Calculated properties

Q: What does DFT-r2SCAN give for Au$_5$Zn$_2$Al in Pbam?
A: The calculated E$_{gap}$ with SO coupling is 0.00 eV.